DFT results

When tetragonal Pt2Ta2Sr [I4/mmm, no. 139] is calculated with DFT-LDA, the conventional cell volume is 212.1 Å³ and the number of formula units Z is 2.